Cu2AlGaSe2Te2 in C2 by PBEsol+D3(BJ) => volume of the unit cell 373.6 Å³, number of formula units Z 2, volume per atom 23.35 Å³
BiAsO4 in P21/m by DFT (PBEsol) => cell volume (Z = 2) 176.0 Å³, volume per atom 14.67 Å³
hafnium zirconium oxide (Hf<sub>3</sub>ZrO<sub>8</sub>) in Pmm2 by MACE-MPA-0+D3(BJ) (machine-learned potential) => unit cell volume 134.1 Å³, number of atoms in the cell 12
AgAlSiTe<sub>4</sub> in I-4 by DFT-LDA => conventional cell volume 401.4 Å³, number of formula units Z 2, volume per atom 28.67 Å³
Ru-Ir compound Ru<sub>3</sub>Ir in Pmm2 by MACE-MPA-0 (machine-learned potential) => unit-cell volume (Z = 1) 55.97 Å³, volume per atom 13.99 Å³
C24H16Cl2CuN2O4 in P-1 by r²SCAN+rVV10 => cell volume (49 atoms) 517.4 Å³, volume per atom 10.56 Å³
Ca-La-Ti-Ir compound CaLaTi<sub>4</sub>Ir<sub>6</sub> in I4/mmm by HSE06 hybrid DFT => unit cell volume 401.5 Å³, number of atoms in the cell 24, volume per atom 16.73 Å³
Bi<sub>2</sub>OTe<sub>2</sub> in R-3m by r²SCAN+rVV10 => cell volume (hexagonal axes) 417.0 Å³, number of atoms in the cell 15, volume per atom 27.80 Å³
Zr-V-Ga compound ZrV<sub>6</sub>Ga<sub>6</sub> in Immm by r2SCAN meta-GGA => cell volume V (Z = 2) 405.6 Å³
KHS (potassium sulfhydrate) in P2<sub>1</sub>/m by HSE06 hybrid DFT => cell volume 142.5 Å³, number of atoms in the cell 6
LiCu2VS4 in P-42m by DFT (PBEsol) => unit-cell volume (Z = 1) 168.1 Å³
Rb<sub>2</sub>Na<sub>2</sub>SeS in P4mm by r²SCAN+rVV10 => volume of the unit cell 172.7 Å³, number of atoms in the cell 6
Nb-Mo compound NbMo<sub>3</sub> in P-1 by SevenNet-0 (machine-learned potential) => volume of the conventional unit cell 131.9 Å³, number of atoms in the cell 8
Mg<sub>2</sub>PbSiAs<sub>4</sub> in I-4 by HISS => volume of the unit cell (16 atoms) 412.5 Å³, volume per atom 25.78 Å³
Pt-Rh-Cu compound PtRhCu<sub>2</sub> in I-4m2 by DFT (PBEsol) => volume of the conventional unit cell (8 atoms) 103.8 Å³
Ga<sub>5</sub>PAs<sub>4</sub> in Cm by MACE-MPA-0 (machine-learned potential) => volume of the conventional unit cell 460.8 Å³, number of formula units Z 2
AuZr2S4 in Fd-3m by r2SCAN meta-GGA => unit-cell volume 1215 Å³, number of formula units Z 8, volume per atom 21.69 Å³
antiperovskite Sr3PbO in Pm-3m by rSCAN => volume of the unit cell (Z = 1) 138.7 Å³
Ta-Mo-Rh compound TaMoRh<sub>8</sub> in Cmmm by DFT (PBEsol) => unit cell volume (20 atoms) 281.0 Å³
TlPSe2S in No. 65 by r²SCAN+rVV10 => unit cell volume 562.4 Å³, number of formula units Z 4, volume per atom 28.12 Å³
Ni<sub>2</sub>TiO<sub>4</sub> (nickel orthotitanate) in Fd-3m by SevenNet-0 (machine-learned potential) => cell volume 596.5 Å³, number of formula units Z 8, volume per atom 10.65 Å³
zirconium titanium aluminum boride (ZrTi<sub>2</sub>AlB) in P4/mmm by DFT-LDA => volume of the unit cell 80.77 Å³, number of formula units Z 1
BaMgSe<sub>2</sub>O<sub>6</sub> in R-3 by r²SCANh+SOC => cell volume V (hexagonal axes, 30 atoms) 444.4 Å³
Ge<sub>2</sub>HfTiO<sub>6</sub> in P4/mmm by DFT (PBE) => unit cell volume 127.9 Å³, number of atoms in the cell 10, volume per atom 12.79 Å³
titanium ruthenium rhodium antimonide (Ti<sub>3</sub>Ru<sub>4</sub>Rh<sub>2</sub>Sb<sub>3</sub>) in P-3m1 by r2SCAN meta-GGA => conventional cell volume 187.8 Å³, number of formula units Z 1
CuSe in P4/nmm by DFT-LDA => conventional cell volume (Z = 2) 69.39 Å³, volume per atom 17.35 Å³
Rb2Pd2NpSe4 in C2/m by r²SCAN+rVV10 => unit-cell volume (18 atoms) 480.8 Å³, volume per atom 26.71 Å³
Ni in Fm-3m by optB86b-vdW => cell volume V (4 atoms) 42.43 Å³
gallium tin sulfide (Ga<sub>2</sub>Sn<sub>2</sub>S<sub>5</sub>) in Pna2<sub>1</sub> by BEEF-vdW => volume of the conventional unit cell 920.9 Å³, number of formula units Z 4
lutetium copper oxide (LuCuO<sub>3</sub>) in Pbcm by r²SCAN+U => cell volume V (Z = 4) 231.4 Å³
orthorhombic tungsten hemicarbide by revTPSS => unit cell volume 147.4 Å³, number of formula units Z 4
TiHfSSe3 in P3m1 by BEEF-vdW => unit-cell volume 150.7 Å³, number of atoms in the cell 6, volume per atom 25.11 Å³